Compound & Space group & Case & Method & Remark & Result \\
\hline
Al6C3N2 & R-3m & at 600 K & r2SCAN meta-GGA & - & median free path (heat carriers) 16 nm; median speed (heat carriers) 5.1 km/s; median lifetime (heat carriers) 3.4 ps \\
ScTi$_2$B$_2$N$_2$ & R-3m & - & r2SCAN meta-GGA & - & density 4.73 g/cm³; energy above competing phases 40 meV/atom; cohesive energy 6.67 eV/atom; states at Fermi level 0.19 per eV per atom \\
Ga$_3$In$_2$Bi$_5$ & I-4m2 & +2.4% isotropic strain within the (100) plane & r2SCAN meta-GGA & - & lowest optical phonon at the zone centre (negative if imaginary) 26.96 cm⁻¹ \\
Hf$_3$NbMn$_4$ & Pmmm & - & r2SCAN meta-GGA & - & states at the Fermi level 0.83 per eV per atom \\
Rb$_3$KTl$_2$Br$_6$ & C2/m & - & r²SCAN+rVV10 & - & electron density of states mass 0.59 m_e; effective density of conduction states at 300 K 1.1e+19 per cm³; distance to the next conduction band 0.95 eV; hole mass 6.7 m_e; hole density of states mass 13 m_e; effective density of valence states at 300 K 1.2e+21 per cm³ \\
YPd$_5$Al$_2$ & I4/mmm & (103) slab, terminated by a half layer of Al, with Pd beneath & r2SCAN meta-GGA & - & work function 3.7 eV \\
Mg$_3$Ag$_3$Zn$_2$Ga & P-62m & - & r2SCAN meta-GGA & - & interband ε2 (3 eV) 9.7; interband ε2 (5 eV) 2.6 \\
ScIn$_2$N$_3$ & Immm & - & DFT (PBEsol) & - & bulk modulus 188 GPa \\
Fe$_5$Co$_2$ & C2/m & - & r2SCAN meta-GGA & - & plasma frequency 6.27 eV; rms Fermi velocity 6.67 ×10⁵ m/s; resistivity times mean free path 10.3 ×10⁻¹⁶ Ω m²; lowest plasma frequency 6.05 eV; highest plasma frequency 6.42 eV; resistivity times mean free path along best axis 9.42 ×10⁻¹⁶ Ω m² \\
SiO2 & R-3 & holes & HSE06+SOC & The holes are so heavy that they may hop rather than move in bands, which the calculation assumes & highest power factor over relaxation time (300 K) 8.1 ×10¹⁰ W/(m K² s); highest power factor over relaxation time (600 K) 9.4 ×10¹⁰ W/(m K² s); highest power factor over relaxation time (900 K) 11 ×10¹⁰ W/(m K² s) \\
Eu2(CN2)Cl2 & C2/m & - & r2SCAN meta-GGA & - & net moment 2.0 μB/atom \\
K2Br3F6 & C2/c & - & r2SCAN meta-GGA & - & field gradient Vzz (K) -1.85 ×10²¹ V/m²; field gradient's asymmetry (K) 0.59; quadrupole coupling size (K) 2.70 MHz; highest NQR line (K) 1.43 MHz \\